Calculated properties

Calculations on Cu5As in Cmmm (on the lattice of Fe5As) with DFT-LDA yield a DOS near E_F (about ±0.2 eV) of 0.272 states/eV per atom. With r2SCAN+rVV10, we obtain for Ca2YScTe4 in P2/m an ε_2 at 3 eV excluding the intraband (Drude) term of 3.5 and an ε_2 at 5 eV excluding the intraband (Drude) term of 9.6. Calculations on BeCr2PaO6 in P1 with r2SCAN+U shifted to the HSE06 gap yield a refractive index n for 589 nm light polarised at 10° to the c axis of 2.22, a 589 nm refractive index along an indicatrix axis inclined at 47° to b of 2.27 and a refractive index n at 20° from [100] (λ = 589 nm) of 2.36. Calculations on P2S7 in P21/c with HSE06 hybrid DFT yield a theoretical E_g^dir of 3.00 eV. With r2SCAN meta-GGA, we obtain for WMoO6 in R3m (-1% biaxial strain in the (0001) plane) a theoretical band gap of 2.19 eV. With r2SCAN meta-GGA, we obtain for CdPt5P in P4/mmm (on the lattice of MgPt5P) a lowest q = 0 optical phonon frequency ν_opt (minus sign if imaginary) of 64.88 cm^-1. With PBEsol+D3(BJ), we obtain for CsLiSe in P-6m2 a bulk modulus B of 26 GPa. With HSE06 hybrid DFT, we obtain for BeCuSeTe in Cc (remark: doubtful: it includes the strain energy of another functional's geometry) a formation energy of -0.34 eV per atom. Calculations on Cd2HgZnSe4 in Cm with WC yield a formation energy of -0.49 eV per atom. With DD-RSH-CAM, we obtain for the vanadium self-interstitial in beta-AgVO3 in Cm (remark: further charges may be stable) an ε(+/0) − E_v of 2.01 eV. With r2SCAN meta-GGA, we obtain for a Va_B[0] center in CuBSeS in Cc (B-rich) a defect formation energy (no ionic relaxation) of 1.75 eV. With r2SCAN meta-GGA, we obtain for Ti2MoIr in Fm-3m (remark: metallic, and in good metals electrons carry most of the heat) a bulk-to-shear modulus ratio of 2.41, a compressional wave velocity of 5.69 km/s, a transverse sound velocity of 2.94 km/s, a Debye-averaged speed of sound of 3.29 km/s, a Debye temperature (Θ_D) of 397 K and a minimum lattice contribution to the thermal conductivity of 1.1 W/(m·K). Calculations on Ag2BeSnSe4 in I-42m with r2SCAN+rVV10 yield an Ag RMS displacement per axis at 298 K of 0.194 Å, a Be RMS displacement per axis at 298 K of 0.124 Å, a Sn RMS displacement per axis at 298 K of 0.111 Å and a Se RMS displacement per axis at 298 K of 0.127 Å. Calculations on BiCuO(AsO4) in P-1 with r2SCAN meta-GGA yield a volume of 13.8 Å³/atom. Calculations on TeAsBr in C2/m with PBEsol+D3(BJ) (remark: doubtful: it includes the strain energy of another functional's geometry) yield a formation energy of -0.31 eV per atom. With HSE06 hybrid DFT, we obtain for a (11-20)-oriented CsInBiH surface in P3m1 (9.5 Å film) a γ_surf of 0.30 J/m².